Simulation summary

## BaSi2TeO8 (space group C2/m)
DFT-r2SCAN results
electron effective mass along [010]: 0.60 m_0
electron effective mass along an axis tilted 12 degrees from [10−1]: 1.2 m_0
electron effective mass along an axis tilted 11 degrees from [101]: 1.7 m_0

## KTlSc2S4 (space group P-6m2)
DFT-r2SCAN results
ab-plane effective electron mass: 0.74 m_0
effective electron mass in the c direction: 2.5 m_0

## K2CdPu3O12 (space group P2/c)
DFT-r2SCAN results
electron effective mass along [010]: 2.5 m_0
effective mass of conduction electrons along a direction inclined 21° to the reciprocal lattice vector a*: 9.4 m_0

## inverse spinel Fe2NiO4 (space group Imma)
r²SCAN+U results
m_e*[100]: 1.1 m_0
electron effective mass along [010]: 3.9 m_0
effective electron mass in the c direction: 38 m_0

## Pt2CoRb2S4 (space group C2/m)
r²SCAN+rVV10 results
effective electron mass in the c direction: 1.2 m_0
electron effective mass along [010]: 24 m_0
effective mass of electrons normal to the (100) plane: 30 m_0

## IrI2Br (space group C2/m)
r²SCAN+rVV10 results
effective electron mass m*_e (∥ [101]): 0.58 m_0
electron effective mass along [010]: 1.0 m_0
effective electron mass m*_e (∥ [10−1]): 2.8 m_0

## SnLa3K3S8 (space group R-3m)
r²SCAN+rVV10 results
ab-plane effective electron mass: 0.33 m_0
effective electron mass in the c direction: 1.3 m_0

## K2Cs2TeO5 (space group P42/mnm)
DFT-r2SCAN results
ab-plane effective electron mass: 0.54 m_0
effective electron mass in the c direction: 0.48 m_0